Calculated properties

When Hf2TaCN (R3m) is calculated with PET-MAD-S 1.6 (machine-learned potential), the lowest q = 0 optical phonon frequency ν<sub>opt</sub> (minus sign if imaginary) is 80.10 cm⁻¹.
We ran DFT (r2SCAN) on TiCu4ZnGa2 (P4/mmm) and found that its average QTAIM atomic volume of Ti is 10.3 Å^3, its average QTAIM atomic volume of Cu is 13.4 Å^3, its average QTAIM atomic volume of Zn is 11.9 Å^3 and its average QTAIM atomic volume of Ga is 14.5 Å^3.
We ran r²SCAN + SOC on Ag2Ga2GeO6 (C2/m) and found that its intrinsic electrical conductivity divided by the relaxation time at 900 K is 0.0013 ×10¹⁸ per Ω m s.
When CrCoIr<sub>2</sub> (Cmcm, no. 63) is calculated with r²SCAN + SOC, the chromium orbital moment m<sub>orb</sub> for S ∥ c is 0.043 μ_B, the cobalt orbital moment m<sub>orb</sub> for S ∥ c is 0.083 μ_B, the orbital magnetic moment of chromium with spins along the b axis is 0.061 μ_B and the orbital magnetic moment of cobalt with spins along the b axis is 0.074 μ_B.
When Ho2O3 (Ia-3) is calculated with DFT (r2SCAN) (remark: 4f levels left out), the calculated VBM–CBM gap is 4.5 eV. In experiments on it, the band gap is 5.42 eV.
When Mn<sub>2</sub>V<sub>3</sub>O<sub>8</sub> (C2/m, no. 12) is calculated with r²SCAN+U, the compression modulus is 149 GPa.
We ran DFT (r2SCAN) on TaAu<sub>5</sub> (C2/m, no. 12) (biaxially strained by +3% in the (001) plane) and found that its lowest q = 0 optical phonon frequency ν<sub>opt</sub> (minus sign if imaginary) is 35.23 cm⁻¹.
When LaMg<sub>4</sub>Zn<sub>2</sub> (P4<sub>2</sub>/mnm, no. 136) is calculated with DFT (r2SCAN), the La 5d electron count per atom (filled states) is 2.9, the occupied La 5d band centre relative to E<sub>F</sub> is -1.48 eV, the La 4f electron count per atom (filled states) is 0.1, the occupied La 4f band centre relative to E<sub>F</sub> is -1.16 eV, the Zn 3d electron count per atom (filled states) is 10 and the occupied Zn 3d band centre relative to E<sub>F</sub> is -7.34 eV.
When Ba<sub>2</sub>Pd<sub>2</sub>Ag (C2/c, no. 15) is calculated with DFT (r2SCAN), the Ba 5d partial density of states at the Fermi level per eV per Ba atom is 0.46, the Pd 4d partial density of states at the Fermi level per eV per Pd atom is 0.11 and the Ag 4d partial density of states at the Fermi level per eV per Ag atom is 0.031.
When VRh (Cmmm, no. 65) (uniaxially strained by +1.6% along [001], zero transverse strain) is calculated with hybrid DFT (HSE06), the lowest q = 0 optical phonon frequency ν<sub>opt</sub> (minus sign if imaginary) is 151.5 cm⁻¹.
We ran DFT (r2SCAN) on Ba(AsF3)(AsF6)2 (P212121) and found that its splitting of the top two valence bands is 0.00 eV.
We ran DFT (r2SCAN) on Pt3Au (R-3m) and found that its volume per atom is 16 Å³/atom.